Formula; Space group; Method; Unit cell volume [Å³]; Number of formula units Z
InGaSb2; P-4m2; r2SCAN; 103.8; 1